Calculated properties

Compound & Symmetry & Functional & Remark & Result \\
\hline
TiTe2 & P63/mmc & r2SCAN+D3(BJ) & - & unit cell volume (Z = 2) 166.9 Å³ \\
hexagonal SrAl$_2$P$_2$ & P6$_3$/mmc & MACE-MPA-0 (machine-learned potential) & - & unit-cell volume 228.2 Å³; number of atoms in the cell 10 \\
half-Heusler ZrCoSb & F$\bar{4}$3m & optB88-vdW & - & unit cell volume 226.5 Å³; number of formula units Z 4 \\
Sc2ZnGe & Amm2 & r²SCAN & - & cell volume V 155.0 Å³; number of formula units Z 2 \\
cubic HfNbF$_6$ & Fm$\bar{3}$m & GGA-PBEsol & doubtful: a missing or small moment may come from starting with too little spin, or none & cell volume (32 atoms) 558.0 Å³ \\
triclinic Sr$_4$Ca$_4$Ti$_3$Ge$_5$O$_{24}$ & P1 & r²SCAN & - & volume of the conventional unit cell 441.6 Å³; number of atoms in the cell 40 \\
rhombohedral CsNbCl$_6$ & R$\bar{3}$m & HSE & - & unit cell volume (hexagonal axes) 822.7 Å³; number of formula units Z 3 \\
orthorhombic CuGaS$_2$ & Ima2 & SevenNet-0 (machine-learned potential) & - & unit-cell volume (Z = 8) 616.0 Å³ \\